compound & space group & case & method & result & expt. \\
\hline
ScNi$_{2}$Si$_{3}$ & I4/mmm, #139 & - & PBE & ρ 4.77 g/cc; formation energy with respect to competing phases 12 meV per atom; cohesive energy E$_{c}$ 5.22 eV per atom; Fermi-level density of states 0.51 per eV per atom & - \\
KBeF3 & Cmc21 & - & r2SCAN+rVV10 & ρ 2.50 g/cc; formation energy with respect to competing phases 6 meV per atom; cohesive energy E$_{c}$ 4.90 eV per atom & - \\
monoclinic In2ThBr6 & C2/c, no. 15 & - & r2SCAN+rVV10 & ρ 5.49 g/cc; formation energy with respect to competing phases -2 meV per atom; cohesive energy E$_{c}$ 3.72 eV per atom & - \\
K$_{3}$Na$_{2}$InO$_{4}$ & P2$_{1}$/c, #14 & - & r2SCAN & ρ 3.14 g/cc; formation energy with respect to competing phases 21 meV per atom; cohesive energy E$_{c}$ 3.35 eV per atom & - \\
CaIn$_{2}$As$_{2}$ & P6$_{3}$/mmc, #194 & - & PBE & ρ 5.04 g/cc; formation energy with respect to competing phases -31 meV per atom; cohesive energy E$_{c}$ 3.10 eV per atom; Fermi-level density of states 0.008 per eV per atom & - \\
Sc$_{2}$AlC$_{2}$ & I4/mmm, #139 & - & r2SCAN & ρ 3.400 g/cc; avg. NN distance r$_{NN}$ 2.076 Å; a 3.319 Å; c-axis lattice parameter 12.50 Å; average distance from the Al site to its 2 nearest neighbors 1.942 Å & - \\
BiSBr & Pnma, #62 & - & PBE & ρ 5.54 g/cc; formation energy with respect to competing phases -10 meV per atom; cohesive energy E$_{c}$ 2.88 eV per atom & - \\
Cs$_{2}$TiF$_{6}$ & P$\bar{3}$m1, #164 & - & r2SCAN+rVV10 & ρ 4.44 g/cc; formation energy with respect to competing phases -54 meV per atom; cohesive energy E$_{c}$ 4.91 eV per atom & density 4.1 g/cm³ \\
chalcopyrite CuGaS$_{2}$ & - & - & r2SCAN+rVV10 & ρ 4.46 g/cc; formation energy with respect to competing phases -67 meV per atom; cohesive energy E$_{c}$ 4.04 eV per atom & density 4.38 g/cm³ (chalcopyrite, 298 K) \\
Rb$_{4}$Au$_{7}$Sn$_{2}$ & R$\bar{3}$m, #166 & - & r2SCAN & ρ 8.22 g/cc; cohesive energy E$_{c}$ 2.96 eV per atom; Fermi-level density of states 0.25 per eV per atom & - \\
Na$_{4}$FeO$_{4}$ & P$\bar{1}$, #2 & - & PBE & ρ 2.85 g/cc; formation energy with respect to competing phases -56 meV per atom; cohesive energy E$_{c}$ 3.87 eV per atom & - \\
RhBe$_{4}$Ge & F$\bar{4}$3m, #216 & - & r2SCAN & ρ 5.97 g/cc; formation energy with respect to competing phases 117 meV per atom; cohesive energy E$_{c}$ 4.33 eV per atom; Fermi-level density of states 0.17 per eV per atom & - \\
Tb$_{3}$GaO$_{6}$ & Cmc2$_{1}$, #36 & - & r2SCAN & ρ 7.95 g/cc; formation energy with respect to competing phases -7 meV per atom & - \\
Eu$_{2}$OsH$_{6}$ & Fm$\bar{3}$m, #225 & - & r2SCAN & ρ 7.87 g/cc; formation energy with respect to competing phases -209 meV per atom; cohesive energy E$_{c}$ 3.61 eV per atom & - \\
PdCu2H2 & I4/mmm & - & r2SCAN & ρ 8.82 g/cc; Fermi-level density of states 0.198 per eV per atom & - \\
Co2P & Pnma & - & r2SCAN & ρ 7.75 g/cc; formation energy with respect to competing phases 50 meV per atom; cohesive energy E$_{c}$ 4.69 eV per atom; Fermi-level density of states 0.25 per eV per atom & density 7.5 g/cm³ (C23) \\
Cs$_{2}$CrS$_{2}$ & Ibam, #72 & - & PBE & ρ 3.82 g/cc; formation energy with respect to competing phases 62 meV per atom; cohesive energy E$_{c}$ 3.20 eV per atom & - \\
CuBS$_{2}$ & Pmc2$_{1}$, #26 & - & r2SCAN & ρ 4.07 g/cc; formation energy with respect to competing phases 44 meV per atom; cohesive energy E$_{c}$ 4.40 eV per atom & - \\
TmAg2AsS4 & C2 & - & r2SCAN+rVV10 & ρ 5.89 g/cc & - \\
Ru$_{4}$B$_{5}$ & P6$_{3}$/mmc, #194 & - & r2SCAN & ρ 8.76 g/cc; formation energy with respect to competing phases -4 meV per atom; cohesive energy E$_{c}$ 6.60 eV per atom; Fermi-level density of states 0.23 per eV per atom & - \\
LiInI$_{4}$ & C2, #5 & - & PBE & ρ 2.57 g/cc; formation energy with respect to competing phases 7 meV per atom; cohesive energy E$_{c}$ 2.30 eV per atom & - \\
KCd$_{4}$P$_{3}$ & R$\bar{3}$m, #166 & - & r2SCAN & ρ 4.92 g/cc; formation energy with respect to competing phases -32 meV per atom; cohesive energy E$_{c}$ 2.22 eV per atom & - \\
NiV$_{2}$N$_{2}$ & I4/mmm, #139 & non-spin-polarized & r2SCAN & ρ 6.67 g/cc; cohesive energy E$_{c}$ 5.60 eV per atom; Fermi-level density of states 0.70 per eV per atom & - \\
BaPt$_{2}$Cd$_{2}$ & I4/mmm, #139 & - & r2SCAN+rVV10 & ρ 10.68 g/cc; formation energy with respect to competing phases 10 meV per atom; cohesive energy E$_{c}$ 4.02 eV per atom; Fermi-level density of states 0.367 per eV per atom & - \\
Ba$_{2}$Pt & P$\bar{3}$m1, #164 & - & r2SCAN+rVV10 & ρ 5.83 g/cc; cohesive energy E$_{c}$ 4.19 eV per atom; Fermi-level density of states 0.441 per eV per atom & - \\
BaPd$_{2}$ & P6/mmm, #191 & non-spin-polarized & r2SCAN+rVV10 & ρ 7.63 g/cc; cohesive energy E$_{c}$ 4.17 eV per atom; Fermi-level density of states 0.179 per eV per atom & - \\
CsBF$_{4}$ & P4/nbm, #125 & - & r2SCAN & ρ 3.42 g/cc; formation energy with respect to competing phases 26 meV per atom; cohesive energy E$_{c}$ 4.97 eV per atom & CsBF4 (barite type, Pnma): density 3.305 g/cm³ \\
Rb$_{3}$Lu$_{2}$Br$_{9}$ & P$\bar{3}$m1, #164 & - & PBE & ρ 4.21 g/cc; formation energy with respect to competing phases -2 meV per atom; cohesive energy E$_{c}$ 3.47 eV per atom & - \\
SrSb$_{2}$S$_{2}$ & C2/m, #12 & - & r2SCAN & ρ 4.28 g/cc & - \\
Mn2VO4 & Fd-3m & - & r2SCAN & ρ 4.80 g/cc; formation energy with respect to competing phases 63 meV per atom; cohesive energy E$_{c}$ 5.43 eV per atom; Fermi-level density of states 0.33 per eV per atom & - \\
LaBiI$_{6}$ & P$\bar{6}$, #174 & - & r2SCAN+rVV10 & ρ 5.64 g/cc; formation energy with respect to competing phases 65 meV per atom; cohesive energy E$_{c}$ 3.02 eV per atom & - \\
ScNi & Pm-3m & - & r2SCAN & ρ 5.53 g/cc; formation energy with respect to competing phases -54 meV per atom; cohesive energy E$_{c}$ 4.81 eV per atom; Fermi-level density of states 0.65 per eV per atom & - \\